DFT results

Li on Zn's site next to a vacancy of In in InGaZnO4 (P2/m) (an ordered alloy) was studied in r2SCAN meta-GGA (remark: Li_Zn–v_In(-4) may not be converged; Li_Zn–v_In can rearrange into a lower defect), where its (3−/4−) thermodynamic transition level above the valence band edge equals 1.38 eV. The Cuᵢ defect in delafossite copper scandium oxide (R-3m) was studied in DD-RSH-CAM, where its (1+/0) thermodynamic transition level above the valence band edge equals 3.33 eV, its (1+/0) thermodynamic transition level below the conduction band edge equals 1.28 eV, its (0/1−) thermodynamic transition level above the valence band edge equals 4.02 eV and its (0/1−) thermodynamic transition level below the conduction band edge equals 0.58 eV. The Mg_Ga defect in ordered Ga₀.₅Al₁.₅O₃ (P-1) was studied in DD-RSH-CAM (remark: further charges may be stable), where its (0/1−) thermodynamic transition level above the valence band edge equals 2.56 eV and its (0/1−) thermodynamic transition level below the conduction band edge equals 5.25 eV. Within DD-RSH-CAM, the Al_Mg defect in BaMg₃TiN₄ (Cm) (2a (0.65, 0, 0.83)) (remark: further charges may be stable) is found to have a (1+/0) thermodynamic transition level above the valence band edge of 3.31 eV. The Vac_Mg defect in Mg₂CdSeS₂ (Cmc2₁) was studied in HSE06 hybrid DFT, where its (1−/2−) thermodynamic transition level above the valence band edge equals 1.55 eV and its (1−/2−) thermodynamic transition level below the conduction band edge equals 1.89 eV. Within HSE06 hybrid DFT, N on O's site in SrTiO3 (R-3c) (remark: further charges may be stable; By its imaginary polar vibration the perfect crystal would distort at 0 K, and these numbers are for the undistorted form) is found to have a (3+/2+) thermodynamic transition level above the valence band edge of 1.10 eV, a (3+/2+) thermodynamic transition level below the conduction band edge of 2.30 eV, a (2+/1−) thermodynamic transition level above the valence band edge of 1.60 eV and a (2+/1−) thermodynamic transition level below the conduction band edge of 1.80 eV. The Vac_Ca defect in clinopyroxene CaMgGe₂O₆ was studied in HSE06 hybrid DFT (remark: further charges may be stable), where its (3+/2+) thermodynamic transition level above the valence band edge equals 0.40 eV, its (3+/2+) thermodynamic transition level below the conduction band edge equals 4.78 eV, its (2+/1+) thermodynamic transition level above the valence band edge equals 0.55 eV, its (2+/1+) thermodynamic transition level below the conduction band edge equals 4.63 eV, its (1+/1−) thermodynamic transition level above the valence band edge equals 1.19 eV and its (1+/1−) thermodynamic transition level below the conduction band edge equals 3.98 eV. Ge on Al's site in amorphous AlN (mean over sites) was studied in HSE06 hybrid DFT (remark: this method failed its lab check in oxides; a learned potential made the glass), where its (1+/0) thermodynamic transition level above the valence band edge equals 2.37 eV, its (1+/0) thermodynamic transition level below the conduction band edge equals 1.14 eV, its (0/1−) thermodynamic transition level above the valence band edge equals 1.99 eV, its (0/1−) thermodynamic transition level below the conduction band edge equals 1.53 eV, its (1+/1−) thermodynamic transition level above the valence band edge equals 2.18 eV and its (1+/1−) thermodynamic transition level below the conduction band edge equals 1.33 eV.